Computed values

BGaP2 (space group P-4m2) was studied in MS2, where its calculated Eg (direct) equals 1.184 eV.